Calculated properties

| Formula | Space group | System | expt. | Method | Remark | Result |
|---|---|---|---|---|---|---|
| Sr2Ca2Dy2NiAl2O11 | C2/m | - | - | r2SCAN, harmonic | - | r2SCAN-calculated lowest optical vibrational frequency at Γ (minus sign for imaginary modes) 91 1/cm; max. phonon frequency at q = 0 (r2SCAN, without NAC) 868 1/cm; lowest r2SCAN phonon frequency at zone-boundary points q = G/2 (negative if imaginary) 38 1/cm; frequency of the most unstable phonon mode from r2SCAN (negative, or 0 if all modes are stable) 0 1/cm; r²SCAN maximum phonon frequency ω_max 900 1/cm; average phonon frequency (r2SCAN) 342 1/cm |
| hexagonal GeO2 | - | boron-for-germanium substitution | - | HSE | - | total magnetic moment in charge state 0 1 μB; total magnetic moment in charge state -1 0 μB |
| SiGe | Fmmm | -1.5% biaxial strain in the (001) plane | - | r²SCAN | - | lattice constant a 3.857 Å; lattice constant b 9.354 Å; lattice constant c 9.814 Å; crystallographic density Dx 3.779 g/cm^3; average nearest-neighbor distance ⟨dNN⟩ 2.369 Å; shortest Si–neighbor distance in the first coordination shell 2.329 Å |
| Ga3Ni4Mn | R-3m, no. 166 | - | - | GGA-PBEsol | - | shear sound speed (polycrystalline) 2.350 km s⁻¹; ΘD (elastic) 346.9 K |
| ZnGaInO4 | P2/m, no. 10 | aluminum-for-zinc substitution complexed with a nitrogen-for-oxygen substitution, alloy in an ordered configuration | - | HSE | shallow levels aren't counted | most negative thermodynamically stable charge state 0 e |
| cubic antiperovskite Ca3GeO | Pm-3m, no. 221 | - | - | HSE06+SOC | - | undoped electrical conductivity over relaxation time at 300 K 0.00030 ×10¹⁸ per Ω m s; undoped electrical conductivity over relaxation time at 600 K 0.058 ×10¹⁸ per Ω m s; undoped electrical conductivity over relaxation time at 900 K 0.44 ×10¹⁸ per Ω m s |
| Ir6RuW | P4/mmm, no. 123 | - | - | r²SCAN | - | EFG tensor eigenvalue Vzz for W -2.73 ×10²¹ V/m²; asymmetry parameter of the electric field gradient at W 0.00; EFG tensor eigenvalue Vzz for Ru 1.39 ×10²¹ V/m²; asymmetry parameter of the electric field gradient at Ru 0.00; magnitude of e²qQ/h at the Ru site 15.4 MHz; position of the highest-frequency peak in the ruthenium NQR spectrum 4.63 MHz |
| bcc Cr (111)/rhombohedral GeSb2Te4 (0001) | - | - | - | r2SCAN+rVV10 | this method failed a lab check: work of separation | work of separation (WoS) 1.95 J/m² |
| Ti3RuRh2 | P4/mmm | - | - | GGA-PBEsol | - | min. optical phonon freq. at Γ (imag. as negative) 98.72 1/cm |
| Nb2Ir2GeSi | Pm | - | - | r²SCAN | - | distance to the convex hull 45 meV per atom; cohesive energy Ec 6.73 eV/atom; crystallographic density Dx 10.56 g/cm^3; E_form (SOC) -0.782 eV/atom |
| InIr2Y3 | P4/mmm, no. 123 | - | - | r²SCAN | - | unscreened Drude plasma frequency ħω_p 4.47 eV; smallest principal Drude plasma energy ħω_p 4.41 eV; lowest plasmon energy ħω_pl 11.45 eV; LSPR quality factor −ε′/ε″ (λ = 633 nm) 0.22; solar absorptivity of the opaque material 42 %; luminous transmittance T_lum for a 10 nm thin film 34 % |
| Cr2CeK3O8 | Cm, no. 8 | - | - | r2SCAN+U | - | effective density of states in the valence band at 300 K 8.7e+20 cm⁻³; VB1–VB2 splitting in the spin channel of the VBM 0.07 eV; energy distance to the opposite-spin VBM 2.18 eV |
| AuRb4I2Cl | P2/m, no. 10 | neutral vacant iodine site (site 2 of 2), 32-atom host supercell | - | r²SCAN | - | net spin magnetic moment per cell 1 μB; largest atomic spin magnetic moment 0.021 μB |
| beta-V2O5 | - | (001) in-plane biaxial strain of -1.2% | unstrained V2O5 (Pmmn): band gap 2.2 eV (indirect) | HSE06+D3(BJ) | - | calculated band-gap energy 3.12 eV |
| VRhCuS4 | Imma, no. 74 | - | - | r²SCAN | - | Cu atomic magnetic moment μ(Cu) -0.13 μB; Rh atomic magnetic moment μ(Rh) 0.04 μB; V atomic magnetic moment μ(V) 1.39 μB |
| V6CN5 | P-3m1 | - | - | PET-OMat-S (machine-learned potential) | without LO-TO splitting | highest-frequency Γ mode without LO–TO splitting 695 1/cm |
| TiIr2 | Fd-3m | - | - | PET-MAD-S 1.6 (machine-learned potential) | - | bulk modulus K 260 GPa |
| ZrHg3S2Cl6 | P21/c, no. 14 | - | - | r2SCAN+rVV10 | - | F_vib(50 K) 28 meV per atom; F_vib(100 K) 21 meV per atom; F_vib(200 K) -4 meV per atom; F_vib(298 K) -40 meV per atom; F_vib(600 K) -194 meV per atom; F_vib(1000 K) -457 meV per atom |
| C11H10Cl4N2Pd | P-1, no. 2 | - | - | HSE | - | calculated smallest valence-to-conduction band separation at the same k-point 3.65 eV; calculated SOC-corrected band gap 3.52 eV |
| Ti3Sb (101) surface | I4/mcm, no. 140 | film 11.6 angstroms in thickness | - | PET-OMAD-S (machine-learned potential) | - | surface formation energy 1.56 J/m² |
| Al3CuIrAg | P2/m, no. 10 | - | - | SevenNet-0 (machine-learned potential) | - | ΔEf -0.33 eV/atom |
| Bi4InCa | Cmcm, no. 63 | - | - | r2SCAN+rVV10 | - | mean atoms-in-molecules (AIM) charge on Ca 1.36 e; mean atoms-in-molecules (AIM) charge on In -0.04 e; mean atoms-in-molecules (AIM) charge on Bi -0.33 e |
| TaLi6CsO6 | R-3m, no. 166 | - | - | r2SCAN shifted to the HSE06 gap | - | refractive index at 589 nm (E ⊥ c) 1.88; refractive index for 589 nm light polarised parallel to the c-axis 1.84 |
| α-quartz SiO2 | P3221, no. 154 | vacant oxygen site complexed with a vacant oxygen site | - | r²SCAN | - | (-1/0) level relative to the valence band maximum 6.37 eV |
| Gd2SiBr2 | P-3m1, no. 164 | - | - | r2SCAN+rVV10 | - | EFG tensor eigenvalue Vzz for Br -1.80 ×10²¹ V/m²; asymmetry parameter of the electric field gradient at Br 0.05; magnitude of e²qQ/h at the Br site 13.4 MHz; position of the highest-frequency peak in the bromine NQR spectrum 6.71 MHz |
| Pt2MnSe6 | P-31m, no. 162 | - | - | r2SCAN+rVV10 | - | calculated band gap of the free-standing monolayer 0.93 eV |
| ReWTaS6 | Cm, no. 8 | atomically thin sheet, 2 ML | - | optB88-vdW | doubtful | surface electron affinity (EA) 4.64 eV |
| Zn2Cd5Se7 | R3m, no. 160 | (0001) in-plane biaxial strain of +1% | - | GGA-PBEsol | - | electron effective mass m* 0.06 mₑ |
| ZrHfN2O | I4mm, no. 107 | neutral vacant zirconium site, 25-atom host supercell | - | vdW-DF-cx | doubtful: the moment doesn't fit the electron count, so bands are partly filled on this k-mesh | calculated largest spacing between adjacent energy levels near the Fermi level 1.907 eV; calculated gap between the highest occupied and lowest unoccupied levels 0.000 eV |
| Ag2CdSiTeSe3 | Cm | electrons | - | r2SCAN+SOC | The undoped crystal's own electrons and holes change the coefficient by 10 μV/K or more up to 10¹⁸ per cm³ at 900 K, and the second set's often at heavier doping and lower temperature too. Those values hang on the gap, and on giving electrons and holes the same relaxation time. r2SCAN usually makes a gap too narrow. HSE06 gives these bands a gap of 1.20 eV | maximum PF/τ at 300 K 1.3 ×10¹⁰ W/(m K² s); maximum PF/τ at 600 K 3.7 ×10¹⁰ W/(m K² s); maximum PF/τ at 900 K 8.6 ×10¹⁰ W/(m K² s) |
| BeNa2B2O5 | C2/c, no. 15 | - | - | r²SCAN | - | ΔEf -2.56 eV/atom |
| TiCu4Sn | F-43m | - | - | r²SCAN | - | Ti spin moment magnitude (with SOC) 1.37 μB; net spin moment μS from a spin-orbit calculation 1.92 μB per formula unit |